- BaCeCl<sub>6</sub> (#148): DFT (r2SCAN) electronic part of the relative permittivity at the r²SCAN level 3.11
- Zn3In2 (R-3m): DFT (r2SCAN) calculated electronic band gap 0.0 eV
- SnCl3 (C2): r2SCAN+rVV10 highest Γ-point phonon frequency without LO–TO splitting 301 cm⁻¹, frequency of the most intense Raman mode in the 150–450 cm⁻¹ range 278 cm⁻¹, scattering efficiency S of the strongest band at Raman shifts from 150 to 450 cm⁻¹ 3692.5 10⁻⁹ per cm and steradian, total Raman scattering efficiency in the 150–450 cm⁻¹ range (excluding LO modes) 8444.8 10⁻⁹ per cm and steradian, contribution of the strongest Raman mode between 150 and 450 cm⁻¹ to the total peak area above 50 cm⁻¹ (without longitudinal optical modes) 28 %
- Os<sub>2</sub>WZn (#225), element: Zn: PBEsol, harmonic one-dimensional root mean square displacement of zinc atoms at 298 K (PBEsol) 0.069 Å
- AuLaSn (#216), no spin: DFT (r2SCAN) crystallographic density D<sub>x</sub> 8.93 g/cm3, cohesive energy (E<sub>coh</sub>) 4.49 eV per atom
- Ba<sub>2</sub>Cs<sub>3</sub>NiRb<sub>4</sub> (#12): DFT (r2SCAN) total magnetic moment per atom 0.0 μB per atom
- CuNi4O5 (I4/m): r2SCAN+U formation energy per atom -1.1 eV per atom
- F<sub>5</sub>MgOTl<sub>3</sub> (#107): DFT (r2SCAN) formation energy per atom -2.2 eV per atom
- SSeW (#160): DFT-PBE atomic volume 23 Å³/atom
- BGaP<sub>2</sub> (#115): PET-MAD-S 1.6 (machine-learned potential) elastic stiffness c44 104.8 GPa, Poisson's ratio (Hill) 0.207, empirically predicted hardness H<sub>V</sub> 12.86 GPa, polycrystalline longitudinal sound velocity 7.799 km s⁻¹, transverse elastic wave velocity in the polycrystal 4.738 km s⁻¹, Debye temperature from elastic constants 623.9 K
- CaO<sub>6</sub>Se<sub>2</sub>Zn (#14): DFT (r2SCAN) frequency of the highest optical mode at q = 0 neglecting LO–TO splitting 787 cm⁻¹, frequency of the most intense Raman mode in the 700–1400 cm⁻¹ range 762 cm⁻¹, scattering efficiency S of the strongest band at Raman shifts from 700 to 1400 cm⁻¹ 501.2 10⁻⁹ per cm and steradian, total Raman scattering efficiency in the 700–1400 cm⁻¹ range (excluding LO modes) 528.2 10⁻⁹ per cm and steradian, fraction of the full spectrum's integrated Raman intensity due to the strongest line from 700 to 1400 cm⁻¹ 56 %
- OsIr2PtSi4 (Pm), no spin: DFT (r2SCAN) crystallographic density D<sub>x</sub> 12.89 g/cm3, cohesive energy (E<sub>coh</sub>) 6.49 eV per atom, density of states at the Fermi level 0.22 per eV per atom
- EuO<sub>6</sub>Ta<sub>2</sub> (#123): DFT (r2SCAN) crystallographic density D<sub>x</sub> 8.23 g/cm3, cohesive energy (E<sub>coh</sub>) 7.17 eV per atom, density of states at the Fermi level 0.30 per eV per atom
- SnHfO4 (I41md), (110) surface, 7.3 Å film: PBE0@PBE surface EA 4.6 eV
- C<sub>2</sub>Ta<sub>3</sub>Ti (#156): DFT-PBEsol min. optical phonon freq. at Γ (imag. as negative) 27.05 cm⁻¹
- KNbS2 (P63/mmc): rev-vdW-DF2 total magnetic moment per atom 0.0 μB per atom
- Hf<sub>2</sub>In<sub>8</sub>Rh (#123): DFT (r2SCAN) crystallographic density D<sub>x</sub> 9.56 g/cm3, E<sub>compound</sub> − E<sub>competing</sub> phases 72 meV per atom, cohesive energy (E<sub>coh</sub>) 3.63 eV per atom, density of states at the Fermi level 0.41 per eV per atom
- AlB2-type B<sub>2</sub>V, +1.5% uniaxial strain along [11-20]: DFT-PBEsol D(E) averaged from about 0.2 eV below to about 0.2 eV above E<sub>F</sub> 0.393 states/eV per atom, mean magnitude of the group velocity on the Fermi surface 5.012 10⁵ m/s, orientationally averaged unscreened plasma frequency 6.141 eV, direction-averaged resistivity scaling figure of merit (ρ<sub>0λ</sub>) 7.122 10⁻¹⁶ Ω m², elastic strain energy 3.429 meV per atom, σ<sub>uniaxial</sub> (tensile > 0) 9.525 GPa
- Ga<sub>3</sub>Ta<sub>5</sub> (#140): a learned potential, at 300 K with vibrations, on a structure that the potential relaxed and DFT didn't mean atomic volume at T = 300 K from a machine-learned force field with lattice vibrations 16.72 Å³/atom
- PbS<sub>2</sub>Se<sub>2</sub>Sn<sub>3</sub> (#6): DFT (r2SCAN) effective hole mass m<sub>h</sub>* along the direction of largest mass 4.57 m_0, splitting between the top two valence bands at the VBM 0.28 eV, minimum CB to CB+1 separation ΔE<sub>min</sub> around the CBM 0.60 eV, minimum VB1–VB2 splitting over states near the VBM 0.10 eV, r2SCAN mean in-plane electron effective mass m<sub>e</sub>* 0.18 m_0
- S<sub>2</sub>ScSe<sub>2</sub>Ta (#12): vdW-DF3-opt2 total magnetic moment per atom 0.0 μB per atom
- mu-Fe<sub>7</sub>W<sub>6</sub>: DFT-PBE atomic volume 13 Å³/atom
- Co<sub>3</sub>Zn<sub>2</sub> (#92): DFT (r2SCAN) crystallographic density D<sub>x</sub> 8.52 g/cm3, cohesive energy (E<sub>coh</sub>) 3.42 eV per atom, density of states at the Fermi level 0.44 per eV per atom
- CaCrLaO<sub>4</sub> (#36): r2SCAN+U calculated electronic band gap 3.0 eV
- Sr3O2Cl2 (R-3m): r2SCAN+rVV10 total magnetic moment per atom 0.0 μB per atom
- Sr3Zn3Sb4 (I-43d): r2SCAN+rVV10 (remark: without LO-TO splitting) highest Γ-point phonon frequency 179 cm⁻¹
- BaGa<sub>2</sub>Pd<sub>2</sub> (#139): DFT (r2SCAN) crystallographic density D<sub>x</sub> 7.35 g/cm3, E<sub>compound</sub> − E<sub>competing</sub> phases 35 meV per atom, cohesive energy (E<sub>coh</sub>) 3.89 eV per atom, density of states at the Fermi level 0.52 per eV per atom
- Tl2C15F2 (Pm): hybrid DFT (HSE06) calculated electronic band gap 0.0 eV
- ε-H<sub>2</sub>Ti: DFT (r2SCAN) min. optical phonon freq. at Γ (imag. as negative) 1088 cm⁻¹
- OSeY (#129): DFT (r2SCAN) total magnetic moment per atom 0.0 μB per atom
- CdF<sub>6</sub>GaLi (#163): r2SCAN, an upper bound energy gain from the polar distortion 0.0 meV per atom, polarisation switching energy barrier E<sub>b</sub> 0.0 meV per atom
- CrNiSi (#62): DFT (r2SCAN) atomic volume 12 Å³/atom